Computed values

crystal & symmetry & method & bulk elastic modulus [GPa] \\
\hline
Hf$_4$PdAg & P4/mmm & r²SCAN & 131 \\
C5H9Al3FN2O12P3 & P-1 & r2SCAN+rVV10 & 40 \\